Calculated properties

Calculations on trigonal LaLuO3 in P3m1, trigonal with r²SCAN yield a cell volume V (15 atoms) of 218.6 Å³. Calculations on rhombohedral In2PAs in R3m, rhombohedral with N12 yield a volume of the conventional unit cell (hexagonal axes) of 634.9 Å³ and a number of formula units Z of 6. Calculations on tetragonal V2ZnPd5 in I4/mmm, tetragonal with r²SCAN yield a conventional cell volume of 233.4 Å³ and a number of formula units Z of 2. Calculations on TiPt4SSe9 in P3m1 with rev-vdW-DF2 yield a volume of the conventional unit cell of 313.7 Å³, a number of atoms in the cell of 15 and a volume per atom of 20.92 Å³. Calculations on half-Heusler ZrPtSn with r²SCAN yield a volume of the unit cell (Z = 4) of 259.7 Å³. Calculations on CrHI in P63/mmc with SevenNet-0 (machine-learned potential) yield a conventional cell volume of 127.6 Å³ and a number of formula units Z of 2. With r²SCAN, we obtain for triclinic CaEuTbNbO6 in P-1, triclinic a conventional cell volume of 271.2 Å³ and a number of atoms in the cell of 20. Calculations on orthorhombic CoNi2IrAl4 in Pmmm, orthorhombic with PBEsol yield a unit-cell volume (Z = 1) of 96.67 Å³. Calculations on hexagonal LaRh6Ge4 in P-6m2, hexagonal with r²SCAN yield a unit cell volume (11 atoms) of 173.1 Å³. With PET-OMat-S (machine-learned potential), we obtain for tetragonal IrCuAl2 in P4/mmm, tetragonal a volume of the unit cell of 54.15 Å³ and a number of formula units Z of 1. Calculations on normal spinel Mg2SnO4 with LDA yield a unit cell volume (56 atoms) of 609.2 Å³ and a volume per atom of 10.88 Å³. Calculations on cubic Ag3Sb in Pm-3m, cubic with LDA yield a unit-cell volume (Z = 1) of 71.88 Å³ and a volume per atom of 17.97 Å³. With MACE-MPA-0 (machine-learned potential), we obtain for monoclinic SrMgAg2Au3 in C2, monoclinic a unit cell volume (14 atoms) of 293.7 Å³. With PBE, we obtain for KPrGeSe4 in P21 a unit-cell volume of 436.9 Å³ and a number of formula units Z of 2. Calculations on rock-salt CsF in Fm-3m with MACE-MPA-0 (machine-learned potential) yield a conventional cell volume (8 atoms) of 226.3 Å³. With r²SCAN, we obtain for beta-PtO2 in Pnnm, orthorhombic a cell volume V (Z = 2) of 64.29 Å³. With r²SCAN, we obtain for rhombohedral Sc3O2Se2 in R-3m, rhombohedral a conventional cell volume (hexagonal axes, Z = 3) of 338.3 Å³. With PBEsol, we obtain for L10 CoPt in P4/mmm, tetragonal a conventional cell volume (2 atoms) of 25.90 Å³. Calculations on hexagonal In in P63/mmc, hexagonal with LDA yield a unit cell volume (4 atoms) of 99.40 Å³. With r²SCAN, we obtain for PdAu2Zn4 in Cmmm a volume of the unit cell (14 atoms) of 227.4 Å³ and a volume per atom of 16.24 Å³. Calculations on monoclinic Cu2Ga4P2SeS3 in C2, monoclinic with PET-OMAD-S (machine-learned potential) yield a unit cell volume of 465.2 Å³, a number of atoms in the cell of 24 and a volume per atom of 19.38 Å³. With r²SCAN, we obtain for tetragonal MnNi4 in I4/m, tetragonal a volume of the conventional unit cell of 111.1 Å³ and a number of formula units Z of 2. With r²SCAN, we obtain for La5Pt4 in C2/m a conventional cell volume of 543.4 Å³ and a number of atoms in the cell of 18. With PBEsol, we obtain for tetragonal NpAsS in P4/nmm, tetragonal a cell volume of 115.0 Å³, a number of formula units Z of 2 and a volume per atom of 19.17 Å³. Calculations on orthorhombic AgAl7 in Cmmm, orthorhombic with PBEsol yield a unit cell volume of 260.5 Å³, a number of atoms in the cell of 16 and a volume per atom of 16.28 Å³. With r²SCAN, we obtain for Rb2PdH2 in I4/mmm a volume of the conventional unit cell (Z = 2) of 236.6 Å³. With r²SCAN, we obtain for monoclinic In2Cu2Sn in C2/c, monoclinic a unit-cell volume (20 atoms) of 403.3 Å³ and a volume per atom of 20.16 Å³. With r²SCAN+rVV10, we obtain for trigonal Li2TeI6 in P-31m, trigonal a volume of the unit cell (9 atoms) of 314.6 Å³. With GFN1-xTB (tight binding), we obtain for V3C2N in Immm a volume of the unit cell of 103.7 Å³ and a number of formula units Z of 2. Calculations on FeCo2Ge2 in Pmma with MACE-MPA-0 (machine-learned potential) yield a volume of the conventional unit cell (10 atoms) of 128.6 Å³ and a volume per atom of 12.86 Å³. With r²SCAN, we obtain for monoclinic Cd3AsSeCl in Cm, monoclinic a unit cell volume (12 atoms) of 350.4 Å³ and a volume per atom of 29.20 Å³. With PBEsol, we obtain for orthorhombic BaSr3RhAu in Pmm2, orthorhombic a unit cell volume of 204.7 Å³, a number of formula units Z of 1 and a volume per atom of 34.12 Å³.